We ran rev-vdW-DF2 on Ca3PbS4 in Pm-3m and found that its cell volume (8 atoms) is 193.9 Å³. When TiAu in P4/mmm is calculated with AM05, the cell volume (2 atoms) is 32.37 Å³. We ran r2SCAN meta-GGA on SrYCl5 in C2/c and found that its cell volume is 682.4 Å³ and its number of formula units Z is 4. When Fe2P-type Pt2Ge is calculated with DFT-LDA, the cell volume is 135.0 Å³ and the number of atoms in the cell is 9.